Compound & Space group & Method & Result \\
\hline
MnFeRhSi & F$\bar{4}$3m & DFT (r2SCAN) & unit cell volume (Z = 4) 195.2 Å³; volume per atom 12.20 Å³ \\
Zn6Sb3As & R-3m & DFT (r2SCAN) & unit cell volume (hexagonal axes) 703.7 Å³; number of formula units Z 3 \\
PtPb2 & P31m & SevenNet-0 (machine-learned potential) & unit cell volume (9 atoms) 246.0 Å³ \\
Y$_{2}$PaNH$_{4}$ & R3m & DFT (r2SCAN) & unit cell volume (hexagonal axes, 24 atoms) 297.4 Å³ \\
Ag2SnTe3 & P-3m1 & r²SCAN+rVV10 & unit cell volume (Z = 1) 157.4 Å³ \\
NaB$_{15}$ & Imma & vdW-DF-cx & unit cell volume (Z = 4) 508.2 Å³ \\
Ca$_{2}$ZrO$_{3}$ & Pm & DFT (r2SCAN) & unit cell volume 1110 Å³; number of atoms in the cell 78; volume per atom 14.23 Å³ \\
cubic boron arsenide & - & rev-vdW-DF2 & unit cell volume (8 atoms) 111.0 Å³ \\
Zr5MnSb3 & P-62m & DFT (r2SCAN) & unit cell volume 380.9 Å³; number of atoms in the cell 18 \\
Mg$_{3}$CrV$_{16}$O$_{36}$ & P1 & r²SCAN+U & unit cell volume 650.2 Å³; number of formula units Z 1 \\
SnGe & P6$_{3}$/mmc & PET-MAD-S 1.6 (machine-learned potential) & unit cell volume 98.17 Å³; number of formula units Z 2; volume per atom 24.54 Å³ \\
Mg3Sn3Se2Te4 & C2/m & hybrid DFT (HSE06) & unit cell volume 666.4 Å³; number of atoms in the cell 24 \\
PbBi4Te7 & P-3m1 & rev-vdW-DF2 & unit cell volume (12 atoms) 417.2 Å³ \\
zinc sulphide & P6$_{3}$mc & DFT (r2SCAN) & unit cell volume (28 atoms) 547.3 Å³ \\
BiSnGeO$_{5}$ & P1 & r²SCAN+rVV10 & unit cell volume (64 atoms) 801.3 Å³ \\
Ta2WTiSi4 & Pmm2 & DFT (r2SCAN) & unit cell volume 122.4 Å³; number of atoms in the cell 8; volume per atom 15.30 Å³ \\
In2TaSbO8 & Cm & SevenNet-0+D3(BJ) (machine-learned potential) & unit cell volume (24 atoms) 312.3 Å³ \\
KLi$_{2}$LaI$_{6}$ & R3 & r²SCAN+rVV10 & unit cell volume (hexagonal axes, Z = 3) 1142 Å³ \\
Cd$_{5}$TeS$_{4}$ & I$\bar{4}$ & r²SCAN+rVV10 & unit cell volume 533.6 Å³; number of formula units Z 2 \\
ordered Ga$_{0.5}$Al$_{0.5}$P & P2/m & GFN1-xTB (tight binding) & unit cell volume 184.3 Å³; number of atoms in the cell 8 \\
ordered Cu$_{2}$Sb$_{0.75}$As$_{0.25}$ & P4mm & SevenNet-l3i5 (machine-learned potential) & unit cell volume (12 atoms) 191.8 Å³ \\
Y$_{2}$RhPt & Amm2 & DFT (r2SCAN) & unit cell volume (8 atoms) 173.0 Å³ \\
PbMg$_{5}$S$_{3}$Se$_{3}$ & Cm & DFT (r2SCAN) & unit cell volume (Z = 2) 626.0 Å³; volume per atom 26.08 Å³ \\
AgBC4N4 & P-43m & DFT (r2SCAN) & unit cell volume (Z = 1) 189.4 Å³ \\